DFT results

According to r2SCAN, GaCu2LaCa2O7 (Ima2) has a ΔH_f of -2.34 eV/atom.
According to r²SCAN+rVV10, SnSr2GeN (P21/m) has a density of electronic states at ε_F of 0.24 per eV per atom.